Calculated properties

LaMgIn (P-62m) by r2SCAN -> real part of the dielectric constant at a wavelength of 633 nm -6.5, ε2 at 633 nm 28
CuFeCr4S8 (No. 216) by r2SCAN -> avg. Bader charge (Cu) 0.61 e, avg. Bader charge (Fe) 1.22 e, avg. Bader charge (Cr) 1.40 e, avg. Bader charge (S) -0.93 e